Simulation summary

tetragonal WRh8 (I4/mmm, #139); r²SCAN; Fermi-level DOS projected onto W 5d orbitals (per eV per W atom): 0.32; Fermi-level DOS projected onto Rh 4d orbitals (per eV per Rh atom): 0.97
tetragonal IrPtAl2 (P4/mmm, #123); r²SCAN; Fermi-level DOS projected onto Pt 5d orbitals (per eV per Pt atom): 0.18; Fermi-level DOS projected onto Ir 5d orbitals (per eV per Ir atom): 0.49; Fermi-level DOS projected onto Al 3p orbitals (per eV per Al atom): 0.16
monoclinic La5Pd5Au2 (C2/m, #12); r²SCAN; Fermi-level DOS projected onto La 5d orbitals (per eV per La atom): 0.93; Fermi-level DOS projected onto La 4f orbitals (per eV per La atom): 0.092; Fermi-level DOS projected onto Pd 4d orbitals (per eV per Pd atom): 0.12; Fermi-level DOS projected onto Au 5d orbitals (per eV per Au atom): 0.057
orthorhombic IrCu4Zn (Cmmm, #65); r²SCAN; Fermi-level DOS projected onto Ir 5d orbitals (per eV per Ir atom): 0.82; Fermi-level DOS projected onto Cu 3d orbitals (per eV per Cu atom): 0.13; Fermi-level DOS projected onto Zn 3d orbitals (per eV per Zn atom): 0.010
Zn2Ga8Sn (Cmmm); r²SCAN; Fermi-level DOS projected onto Zn 3d orbitals (per eV per Zn atom): 0.015; Fermi-level DOS projected onto Ga 4s orbitals (per eV per Ga atom): 0.080; Fermi-level DOS projected onto Ga 4p orbitals (per eV per Ga atom): 0.32; Fermi-level DOS projected onto Sn 5s orbitals (per eV per Sn atom): 0.15; Fermi-level DOS projected onto Sn 5p orbitals (per eV per Sn atom): 0.33
orthorhombic Sc6Rh2Sn (Immm, #71); r²SCAN; Fermi-level DOS projected onto Sc 3d orbitals (per eV per Sc atom): 0.83; Fermi-level DOS projected onto Rh 4d orbitals (per eV per Rh atom): 0.18; Fermi-level DOS projected onto Sn 5s orbitals (per eV per Sn atom): 0.010; Fermi-level DOS projected onto Sn 5p orbitals (per eV per Sn atom): 0.11
tetragonal Sr2Pd4PtGe3 (P-4m2, #115); r²SCAN; Fermi-level DOS projected onto Sr 4d orbitals (per eV per Sr atom): 0.42; Fermi-level DOS projected onto Pd 4d orbitals (per eV per Pd atom): 0.37; Fermi-level DOS projected onto Pt 5d orbitals (per eV per Pt atom): 0.69; Fermi-level DOS projected onto Ge 4s orbitals (per eV per Ge atom): 0.062; Fermi-level DOS projected onto Ge 4p orbitals (per eV per Ge atom): 0.64
tetragonal CoPd4Pt5 (P4/mmm, #123); r²SCAN; Fermi-level DOS projected onto Co 3d orbitals (per eV per Co atom): 1.22; Fermi-level DOS projected onto Pd 4d orbitals (per eV per Pd atom): 1.29; Fermi-level DOS projected onto Pt 5d orbitals (per eV per Pt atom): 1.20